DFT results

At the r2SCAN meta-GGA level, trigonal Re2TcO6 in P-31m, no. 162 shows an atomic volume of 11 Å^3/atom.
At the r2SCAN meta-GGA level, Y2ZnAl3 in Fmmm shows a shear modulus μ of 61.7 GPa, a Young's modulus (Y) of 146 GPa, a Poisson's ratio of 0.18, a mass density of 4.30 g/cc, an inverse volume compressibility of 73.5 GPa and a universal elastic anisotropy (AU) of 0.68.
At the r2SCAN+rVV10 level, monoclinic BeICl in C2/m, no. 12 shows a hole mass along the b-axis of 4.0 mₑ, a hole mass 22° off [10−1] of 5.0 mₑ and a hole mass 25° off [101] of 7.6 mₑ.
According to r2SCAN+rVV10, monoclinic Cs2K3NpS6 in C2/m, no. 12 has a principal EFG component Vzz at the Cs site of 9.66 ×10²¹ V/m², a ηQ(Cs) of 0.07, a magnitude of the Cs quadrupole coupling constant of 0.801 MHz and a highest Cs NQR frequency of 0.172 MHz.
According to PET-OMat-S (machine-learned potential), orthorhombic ZnFeO2 in Pmmm, no. 47 has a maximum phonon frequency at Γ (simulation cell) of 486.8 1/cm.
At the r2SCAN meta-GGA level, HfZrNi10 in Pmmm shows a magnitude of the Zr quadrupole coupling constant of 41.4 MHz and a highest Zr NQR frequency of 12.4 MHz.
At the r2SCAN meta-GGA level, cubic ScNi7 in Fm-3m, no. 225 shows a shear modulus μ of 79.3 GPa, a Young's modulus (Y) of 207 GPa, a Poisson's ratio of 0.31, a mass density of 8.29 g/cc, an inverse volume compressibility of 180 GPa and a universal elastic anisotropy (AU) of 0.99.
At the r2SCAN meta-GGA level, the neutral O vacancy (VO) in rhombohedral Sr4IrO6 in R-3c, no. 167 (O-rich) shows an unrelaxed E_form of 4.84 eV and a change in total magnetic moment of 0.0 μB.
At the mTASK level, LiAgTa2Se6 in R3 shows an electron effective mass m* of 0.51 mₑ.
At the r2SCAN meta-GGA level, Ni2Cu in P-3m1 shows a mass density of 9.29 g/cc.
At the r2SCAN+D3(BJ) level, monoclinic AuNCO in P21/m, no. 11 shows a mass density of 6.572 g/cc, an average distance from each atom to its closest neighbor of 1.401 angstrom, a unit cell dimension a of 3.190 angstrom, a b-axis lattice constant of 5.981 angstrom, a unit-cell edge length c of 6.354 angstrom and a β (conventional cell) of 94.96 °.
According to r2SCAN meta-GGA, tetragonal MgSc4S5 in I4/m, no. 87 has a wavelength of the reflectance dip of 440 nm and a reflectance R(λ_dip) of 3 %.
At the r2SCAN meta-GGA level, orthorhombic LuThPd2 in Amm2, no. 38 shows a L* of 74, an a* (CIELAB colour) of -1, a CIELAB b* of 4 and a metric chroma C*ab of 4.
At the r2SCAN meta-GGA level, rhombohedral Y2ScInS6 in R3, no. 146 shows a stiffness matrix element C11 of 120 GPa, a stiffness matrix element C12 of 69.4 GPa, a stiffness matrix element C13 of 55.4 GPa, a stiffness matrix element C33 of 103 GPa, a stiffness matrix element C44 of 27.5 GPa and a stiffness matrix element C14 of 0.6 GPa.
According to SCAN, a neutral Au vacancy (next to 8 Au and 4 Nb) in NbAu4Ag in P4/mmm (24-atom cell) has a density of states within about 0.4 eV of the Fermi energy of 0.500 states/eV per atom.
According to MACE-MPA-0 (machine-learned potential), the neutral In vacancy (VIn) (site 3 of 5) in trigonal In5GaP5As in P3m1, no. 156 (48-atom cell, from the pure elements) has a formation enthalpy of 2.5 eV.
At the r2SCAN+U level, rhombohedral Bi2MnHfO6 in R3, no. 146 shows a compression modulus of 82 GPa.
According to r2SCAN meta-GGA, monoclinic La3CoGe in P21/m, no. 11 has an interband ε2 at 0.5 eV of 48, an interband ε2 at 0.75 eV of 28, an interband ε2 at 1 eV of 30, an interband ε2 at 1.25 eV of 26, an interband ε2 at 1.5 eV of 22 and an interband ε2 at 2 eV of 21.
At the r2SCAN meta-GGA level, Ru on the Ti site (RuTi) in half-Heusler TiPtGe (1 in 8) shows a unit cell dimension a of 5.956 angstrom, a mean dopant-site bond length (CN = 4) of 2.624 angstrom and a relative change in volume per atom of 0.450 %.
At the r2SCAN+D3(BJ) level, NbV3S10 in Pm shows a maximum phonon frequency at Γ (simulation cell) of 571.0 1/cm and an alloy formation enthalpy from the P21/m parent compounds V2S5 and Nb2S5 of 11.33 meV/atom.
At the r2SCAN meta-GGA level, trigonal Y9In3O2 in P-3m1, no. 164 shows a net magnetization of 0.2 μ_B/atom.
According to r2SCAN meta-GGA, orthorhombic IrIn2 in Fddd, no. 70 (-2.25% uniaxial strain along [100]) has an atomic volume of 20 Å^3/atom.
According to r2SCAN+U+rVV10, C12H14MnN4O14 in P-1 has an effective density of states in the valence band at 300 K of 8.8e+20 cm⁻³, an energy offset ΔE to the next same-spin valence band of 0.24 eV and an absolute energy difference between the majority- and minority-spin VBMs of 1.56 eV.
According to r2SCAN meta-GGA, Sc2HfS4 in Cmmm has a compression modulus of 79 GPa.